Simulation summary

| formula | functional | DOS(EF) (with SOC) [per eV per atom] |
|---|---|---|
| insizwaite (platinum dibismuthide) | r2SCAN+rVV10 | 0.20 |